Simulation summary

With r2SCAN+rVV10, we obtain for triclinic C14H10F4N2O4 [#2] a unit cell volume of 638.5 Å³ and a number of formula units Z of 2.
Calculations on rhombohedral Br2 La2 Sn1 [#166] with r2SCAN+rVV10 yield a unit cell volume (hexagonal axes, 15 atoms) of 536.7 Å³ and a volume per atom of 35.78 Å³.
With DFT (PBE), we obtain for orthorhombic Ba3 Hf1 O9 Zr2 [#65] a volume of the unit cell of 452.3 Å³ and a number of atoms in the cell of 30.
With r2SCAN meta-GGA, we obtain for rhombohedral Cd1 Ge1 Mg1 O6 Sn1 [#146] a volume of the conventional unit cell (hexagonal axes) of 328.8 Å³, a number of atoms in the cell of 30 and a volume per atom of 10.96 Å³.
With DFT (PBEsol), we obtain for cubic Ge1 Mn3 [#221] a unit cell volume (4 atoms) of 46.40 Å³.
Calculations on Th2W2O7 [Fd-3m] with r2SCAN+U yield a unit cell volume of 1208 Å³ and a number of atoms in the cell of 88.
With r2SCAN meta-GGA, we obtain for tetragonal Br2 Cs2 F4 Te1 [#139] a unit-cell volume of 570.5 Å³, a number of formula units Z of 2 and a volume per atom of 31.70 Å³.
Calculations on trigonal Al3 N4 Sc1 [#156] with PET-OMAD-S (machine-learned potential) yield a cell volume V of 90.83 Å³ and a number of formula units Z of 1.
With HSEsol, we obtain for triclinic Al6 Ba16 Cu1 S40 Sb8 Ta1 [#1] a unit cell volume of 1896 Å³ and a number of formula units Z of 1.
With rMS-RPBEl, we obtain for β-SrCN2 a conventional cell volume (hexagonal axes, 12 atoms) of 217.6 Å³.
Calculations on tetragonal Al2 As1 In2 P3 [#115] with DFT (PBEsol) yield a cell volume V of 187.0 Å³, a number of formula units Z of 1 and a volume per atom of 23.38 Å³.
Calculations on hexagonal Ba1 H6 Ir1 Rb1 [#186] with r2SCAN meta-GGA yield a volume of the conventional unit cell of 259.7 Å³ and a number of formula units Z of 2.
With r2SCAN+rVV10, we obtain for tetragonal Pt2 Sc2 Sn1 Te1 [#115] a unit-cell volume (Z = 1) of 128.1 Å³.
Calculations on rhombohedral Ti1 V7 [#166] with r2SCAN meta-GGA yield a unit-cell volume (hexagonal axes) of 676.3 Å³ and a number of atoms in the cell of 48.
With Stillinger-Weber (force field), we obtain for monoclinic Cd1 Hg2 Te4 Zn1 [#8] a unit cell volume of 517.6 Å³ and a number of formula units Z of 2.
Calculations on Fe3Si [P63/mmc] with DFT (PBEsol) yield a cell volume of 85.94 Å³ and a number of atoms in the cell of 8.
With r2SCAN meta-GGA, we obtain for tetragonal Ge1 Mg1 Mn1 [#129] a unit cell volume of 105.5 Å³ and a number of formula units Z of 2.
Calculations on tetragonal Fe1 Pd4 Zn1 [#123] with r2SCAN meta-GGA yield a unit-cell volume (6 atoms) of 85.80 Å³ and a volume per atom of 14.30 Å³.
With r2SCAN meta-GGA, we obtain for Mg5InGa [P4/mmm] a volume of the conventional unit cell of 157.1 Å³ and a number of formula units Z of 1.
With SevenNet-0+D3(BJ) (machine-learned potential), we obtain for ZrSiO4 [P2] a cell volume V of 306.1 Å³, a number of atoms in the cell of 18 and a volume per atom of 17.00 Å³.
Calculations on C15 HfZn2 [#227] with MACE-MPA-0 (machine-learned potential) yield a volume of the conventional unit cell of 394.3 Å³ and a number of atoms in the cell of 24.
Calculations on Pb3(BO3)2 [C2/m] with optB86b-vdW yield a conventional cell volume (22 atoms) of 332.2 Å³.
Calculations on orthorhombic Fe2 O4 Ti1 [#74] with vdW-DF-cx yield a conventional cell volume (28 atoms) of 292.6 Å³.
Calculations on tetragonal Al1 Cu2 In1 S4 [#82] with r2SCAN meta-GGA yield a unit cell volume of 315.2 Å³ and a number of formula units Z of 2.
With rev-vdW-DF2, we obtain for monoclinic Br6 Ge1 Sc6 Si2 [#12] a volume of the unit cell of 727.1 Å³ and a number of atoms in the cell of 30.
With r2SCAN meta-GGA, we obtain for rhombohedral Cl1 Li3 Nb2 S4 [#166] a unit cell volume (hexagonal axes, Z = 3) of 475.2 Å³.
With MACE-MPA-0 (machine-learned potential), we obtain for triclinic B3 Cs1 S5 [#1] a cell volume of 220.0 Å³, a number of atoms in the cell of 9 and a volume per atom of 24.44 Å³.
Calculations on orthorhombic Ga1 K2 Na1 P2 [#72] with r2SCAN meta-GGA yield a unit cell volume (Z = 4) of 608.6 Å³.
Calculations on trigonal Mg3 S4 Te2 Zn3 [#156] with DFT (PBEsol) yield a cell volume (12 atoms) of 285.4 Å³ and a volume per atom of 23.79 Å³.
Calculations on tetragonal Ag1 Ba2 Lu1 O4 [#123] with r2SCAN meta-GGA yield a volume of the conventional unit cell of 155.8 Å³ and a number of formula units Z of 1.
With r2SCAN meta-GGA, we obtain for tetragonal Pt1 V1 [#123] a volume of the conventional unit cell (Z = 1) of 28.00 Å³.
With r2SCAN meta-GGA, we obtain for orthorhombic Ni1 Pt1 Ta1 [#40] a unit-cell volume of 175.0 Å³ and a number of formula units Z of 4.